DFT results

RbKSc2As2O (space group I4mm), (100) surface, 4.3 Å film
functional: r2SCAN+D3(BJ)-ATM
remark: doubtful: it includes the strain energy of another functional's geometry
surface formation energy: 0.81 J/m²

CaIn4Pb5(151) surface (space group No. 65)
functional: r2SCAN meta-GGA
surface formation energy: 0.34 J/m²

Bi8Se9(0001) surface (space group No. 166)
functional: r2SCAN+rVV10
surface formation energy: 0.15 J/m²

NbNi2Sn(110) surface (space group No. 225), spin polarisation off
functional: r2SCAN meta-GGA
surface formation energy: 1.45 J/m²

PbTi3N2 (space group P63/mmc), (10-12) surface
functional: r2SCAN meta-GGA
surface formation energy: 1.14 J/m²

GaReV6(210) surface (space group No. 200)
functional: r2SCAN meta-GGA
surface formation energy: 2.86 J/m²

FeScSi(100) surface (space group No. 129), d_slab = 9.7 Å
functional: PET-OMat-S (machine-learned potential)
surface formation energy: 1.93 J/m²

Mn2Pd3(101) surface (space group No. 139), d_slab = 9.0 Å
functional: BLYP
remark: not the ground state; doubtful: it includes the strain energy of another functional's geometry
surface formation energy: 1.24 J/m²

Cl2I2MgRb2(100) surface (space group No. 139), d_slab = 7.6 Å
functional: r2SCAN meta-GGA
surface formation energy: 0.22 J/m²

SiTi3(001) surface (space group No. 86), top layer Ti (out of TiSi), then Si (out of TiSi) and Ti
functional: r2SCAN meta-GGA
surface formation energy: 2.10 J/m²

Cu5Ni4(100) surface (space group No. 139), d_slab = 11.2 Å
functional: r2SCAN+rVV10
remark: doubtful: it includes the strain energy of another functional's geometry
surface formation energy: 2.37 J/m²

COTi3(100) surface (space group No. 15)
functional: r2SCAN meta-GGA
surface formation energy: 1.99 J/m²